DFT results

TiNbCN (space group P4/mmm)
functional: DFT (PBEsol)
remark: without LO-TO splitting
highest-frequency Γ mode without LO–TO splitting: 614 cm⁻¹

W3Ta (space group P42/mmc)
functional: r2SCAN meta-GGA
near-Fermi-level density of states (DOS, window half-width ≈ 0.2 eV): 0.624 states/eV per atom
G_VRH: 110.0 GPa
isotropic Young's modulus in the Voigt–Reuss–Hill (VRH) scheme: 292.4 GPa
C11: 555.7 GPa
C12: 157.2 GPa
C13: 159.4 GPa

ReLuB4 (space group Cmmm, #65)
functional: r2SCAN meta-GGA
G-modulus: 200.5 GPa
E: 473 GPa

SnPt2S6 (space group P-31m), sheet, 2 layers
functional: PET-MAD-S 1.6+D3(BJ) (machine-learned potential)
cleaving energy: 0.38 J/m2

VAsBr, 2D slab, untwisted bilayer, As facing a hollow of the other layer
functional: DFT-LDA
near-Fermi-level density of states (DOS, window half-width ≈ 0.2 eV): 0.995 states/eV per atom
spin polarisation near the Fermi level: -9.82 %
maximum spin magnetic moment on a single atom: 0.483 μB

TaURb3O7 (space group Cmcm, #63)
functional: HSE06 hybrid DFT
calculated E_g (direct): 3.71 eV
calculated SOC-corrected band gap: 3.57 eV

TaMoS4 (space group C2/m), sheet, 2 layers
functional: PBE+D3(BJ)
cleaving energy: 0.57 J/m2

Sc2Sr3O5I2 (space group Cmcm, #63)
functional: r2SCAN meta-GGA
DOS effective mass m_d* for holes: 5.44 m_0
vertical energy spacing from the valence band edge to the next band below: 0.00 eV
closest approach in energy of the top valence band to the next lower band around the VBM: 0.00 eV
depth of the highest opposite-spin valence state below the valence band maximum: 0.00 eV
ratio of the larger to the smaller of the average electron and hole effective masses: 1.39
averaged effective mass of the heavier carrier type (electron or hole): 1.23 m_0